Computed values

Q: What does DFT (r2SCAN) give for La2WO6 (P212121)?
A: The elastic constant C44 is 42.0 GPa, the elastic constant C55 is 48.0 GPa and the elastic constant C66 is 55.6 GPa.

Q: What does r2SCAN+U give for Mn₂VO₇P (Cm)?
A: The elastic constant C11 is 91.0 GPa, the elastic constant C12 is 70.1 GPa, the elastic constant C13 is 91.7 GPa, the elastic constant C22 is 153 GPa, the elastic constant C23 is 101 GPa and the elastic constant C33 is 177 GPa.

Q: What does DFT (r2SCAN) give for CaGaF5 (C2/c)?
A: The elastic constant C11 is 192 GPa, the elastic constant C12 is 24.8 GPa, the elastic constant C13 is 62.8 GPa, the elastic constant C22 is 148 GPa, the elastic constant C23 is 55.9 GPa and the elastic constant C33 is 124 GPa.

Task: estimate the DFT (r2SCAN) result for InSc₆S₄ (Cmcm).
Answer: elastic constant C11 151 GPa, elastic constant C12 73.3 GPa, elastic constant C13 53.6 GPa, elastic constant C22 134 GPa, elastic constant C23 66.6 GPa and elastic constant C33 160 GPa

Q: What does r2SCAN+rVV10 give for C8H9NO3 (P-1)?
A: The elastic constant C45 is 3.1 GPa, the elastic constant C46 is 0.4 GPa and the elastic constant C56 is -1.9 GPa.

Task: estimate the DFT (r2SCAN) result for CsRe(H3PO4)(HPO4)2 (P-1).
Answer: elastic constant C45 0.3 GPa, elastic constant C46 -2.8 GPa and elastic constant C56 2.0 GPa

Q: What does DFT (r2SCAN) give for Sn₄PdNiCa₂ (Amm2)?
A: The elastic constant C44 is 26.3 GPa, the elastic constant C55 is 19.4 GPa and the elastic constant C66 is 55.7 GPa.

Q: What does DFT (r2SCAN) give for Bi₄Ba₈O₁₇ (P1)?
A: The elastic constant C24 is 2.7 GPa, the elastic constant C25 is 8.4 GPa, the elastic constant C26 is 0.3 GPa, the elastic constant C34 is 0.2 GPa, the elastic constant C35 is -3.9 GPa and the elastic constant C36 is -0.6 GPa.